First-principles data

Crystal, Space group, Method, Remark, Result
ZrMoCN, "P-6, No. 174", r²SCAN+SOC, -, cell volume (12 atoms) 146.0 Å³
Ba4Ge3S9Cl2, P63, PBE+D3, -, volume of the conventional unit cell 994.7 Å³; number of atoms in the cell 36; volume per atom 27.63 Å³
Mn7Co, R-3m, DFT (r2SCAN), doubtful, volume of the conventional unit cell (hexagonal axes) 354.6 Å³; number of atoms in the cell 24
Zr2CAs, "P6_3/mmc, No. 194", BEEF-vdW, -, unit cell volume 132.6 Å³; number of formula units Z 2
Cd8SSeTe6, "Pmm2, No. 25", MACE-MPA-0+D3(BJ) (machine-learned potential), -, unit cell volume 525.0 Å³; number of atoms in the cell 16; volume per atom 32.81 Å³
MgScB4, "Immm, No. 71", DFT-PBE, -, conventional cell volume 118.5 Å³; number of atoms in the cell 12; volume per atom 9.874 Å³
RbYS2, "R-3m, No. 166", DFT-PBEsol, -, "conventional cell volume (hexagonal axes, Z = 3) 316.5 Å³"
Pt3Zn2Ga, "Pmmm, No. 47", optB86b-vdW, -, conventional cell volume (12 atoms) 173.6 Å³
CsTeSe, Cm, r²SCAN+rVV10, -, unit cell volume (Z = 4) 490.7 Å³
Ba4PdSe3, P-6m2, r²SCAN+rVV10, -, volume of the conventional unit cell 565.4 Å³; number of formula units Z 2; volume per atom 35.34 Å³
BaCaCu2P2, P-3m1, DFT-PBEsol, -, volume of the conventional unit cell (6 atoms) 120.2 Å³
Sr5N3, C2/m, r²SCAN+rVV10, -, cell volume V (Z = 2) 413.3 Å³; volume per atom 25.83 Å³